Computed values

- CaMn2P2 [P-3m1], at 300 K: r2SCAN cubic-to-harmonic force ratio in percent at classical thermal displacements 18, 4ph percentage of the scattering rate of heat-carrying modes 4, percent of lattice heat conduction due to interband phonon tunneling 1
- rhombohedral KCrSe2 [R-3m], at T = 600 K: r2SCAN cubic-to-harmonic force ratio in percent at classical thermal displacements 26, 4ph percentage of the scattering rate of heat-carrying modes 20, percent of lattice heat conduction due to interband phonon tunneling 5
- Ag2GeTeO6 [P-31c], at 600 K: r2SCAN cubic-to-harmonic force ratio in percent at classical thermal displacements 20, 4ph percentage of the scattering rate of heat-carrying modes 18, percent of lattice heat conduction due to interband phonon tunneling 35
- Cr(SO4)F [C2/c], at 300 K: r2SCAN+U cubic-to-harmonic force ratio in percent at classical thermal displacements 13, 4ph percentage of the scattering rate of heat-carrying modes 21, percent of lattice heat conduction due to interband phonon tunneling 6
- omega-Ti, at T = 300 K: r2SCAN cubic-to-harmonic force ratio in percent at classical thermal displacements 13, 4ph percentage of the scattering rate of heat-carrying modes 15, percent of lattice heat conduction due to interband phonon tunneling 1
- trigonal BiTeI [P3m1], at T = 600 K: r2SCAN+rVV10 cubic-to-harmonic force ratio in percent at classical thermal displacements 29, 4ph percentage of the scattering rate of heat-carrying modes 18, percent of lattice heat conduction due to interband phonon tunneling 4
- orthorhombic Ba3ZnB5O10(PO4) [Pmn2_1], at T = 300 K: r2SCAN cubic-to-harmonic force ratio in percent at classical thermal displacements 13, 4ph percentage of the scattering rate of heat-carrying modes 10, percent of lattice heat conduction due to interband phonon tunneling 26
- monoclinic ordered ZnGeAs0.5P1.5 [C2], at T = 300 K: r2SCAN cubic-to-harmonic force ratio in percent at classical thermal displacements 16, 4ph percentage of the scattering rate of heat-carrying modes 7, percent of lattice heat conduction due to interband phonon tunneling 0.00
- cubic Ru2ZrSi [Fm-3m], at T = 600 K: r2SCAN cubic-to-harmonic force ratio in percent at classical thermal displacements 14, 4ph percentage of the scattering rate of heat-carrying modes 13, percent of lattice heat conduction due to interband phonon tunneling 3
- monoclinic Mg2NbN3 [C2/c], at T = 300 K: r2SCAN cubic-to-harmonic force ratio in percent at classical thermal displacements 13, 4ph percentage of the scattering rate of heat-carrying modes 4, percent of lattice heat conduction due to interband phonon tunneling 2
- orthorhombic LuAgSe2 [P2_12_12_1], at T = 300 K: r2SCAN cubic-to-harmonic force ratio in percent at classical thermal displacements 23, 4ph percentage of the scattering rate of heat-carrying modes 18, percent of lattice heat conduction due to interband phonon tunneling 26
- tetragonal Ba2CuTeO6 [I4/mmm], at T = 300 K: r2SCAN cubic-to-harmonic force ratio in percent at classical thermal displacements 18, 4ph percentage of the scattering rate of heat-carrying modes 17, percent of lattice heat conduction due to interband phonon tunneling 7
- rhombohedral NiCr2GeO6 [R3], at T = 300 K: r2SCAN+U cubic-to-harmonic force ratio in percent at classical thermal displacements 13, 4ph percentage of the scattering rate of heat-carrying modes 2, percent of lattice heat conduction due to interband phonon tunneling 1
- monoclinic FeH2P2O7 [C2/c], at T = 300 K: r2SCAN+U cubic-to-harmonic force ratio in percent at classical thermal displacements 14
- SrGeTeO6 [P312], at 300 K: r2SCAN cubic-to-harmonic force ratio in percent at classical thermal displacements 12, 4ph percentage of the scattering rate of heat-carrying modes 5, percent of lattice heat conduction due to interband phonon tunneling 2
- beta-Bi2O3, at T = 300 K: r2SCAN cubic-to-harmonic force ratio in percent at classical thermal displacements 16, 4ph percentage of the scattering rate of heat-carrying modes 16, percent of lattice heat conduction due to interband phonon tunneling 31
- P2O5 [Fdd2], at 600 K: r2SCAN cubic-to-harmonic force ratio in percent at classical thermal displacements 18
- EuI2 [P21/c], at 300 K: r2SCAN+rVV10 cubic-to-harmonic force ratio in percent at classical thermal displacements 24, 4ph percentage of the scattering rate of heat-carrying modes 9, percent of lattice heat conduction due to interband phonon tunneling 19
- MgInAlO4 [P4122], at 300 K: r2SCAN cubic-to-harmonic force ratio in percent at classical thermal displacements 14, 4ph percentage of the scattering rate of heat-carrying modes 2, percent of lattice heat conduction due to interband phonon tunneling 4
- hexagonal Nd3AgSiS7 [P6_3], at T = 600 K: r2SCAN cubic-to-harmonic force ratio in percent at classical thermal displacements 24, 4ph percentage of the scattering rate of heat-carrying modes 11, percent of lattice heat conduction due to interband phonon tunneling 21